Calculated properties

| Formula | Space group | Theory | Result |
|---|---|---|---|
| Ru4Al3B2 | P4/mmm | r²SCAN | absorption cross section per unit volume of a small sphere in water from 400 to 700 nm 11 μm²/μm³; absorption cross section per unit volume of a small sphere in water from 700 to 1350 nm 5.3 μm²/μm³ |
| CaLaAuIn | F-43m, no. 216 | r²SCAN | density of states N(E) averaged over approximately EF ± 0.2 eV 0.574 states/eV per atom; mean carrier speed at the Fermi energy 5.405 10⁵ m/s; isotropically averaged Drude plasma energy 4.659 eV; (ρλ)_avg over directions 13.87 10⁻¹⁶ Ω m² |
| La4IrSe3 | Cmmm, no. 65 | r²SCAN+rVV10 | occupation n_5d per La atom 2.0; band center ε_5d − EF of occupied La states -3.01 eV; occupation n_4f per La atom 0.2; band center ε_4f − EF of occupied La states -2.54 eV; occupation n_5d per Ir atom 8.0; band center ε_5d − EF of occupied Ir states -2.70 eV |
| La(111) on Ti-ended Ti5Si3(0001) (Mn5Si3 structure) | - | r²SCAN+rVV10 | ideal work of separation (W_sep) 2.46 J m⁻²; min(W_sep, 2γ_metal) 1.70 J m⁻²; contact angle θ 0 °; metal–substrate distance 1.88 Å |
| ZrVIr | Imma | r²SCAN | heat of formation -0.75 eV atom⁻¹ |
| Lu4Zn5Ge6 | Cmc21, no. 36 | r²SCAN | real part of the dielectric function at 633 nm 17; imaginary part of the dielectric constant at a wavelength of 633 nm 23 |
| GaAlSeS | P3m1, no. 156 | HSE06+D3(BJ) | ω_max(Γ) of the simulation cell 448.6 cm-1 |
| La2PtAl3 | R-3m, no. 166 | r²SCAN | imaginary dielectric function ε2 (interband only) at 3 eV 11; imaginary dielectric function ε2 (interband only) at 5 eV 8.9 |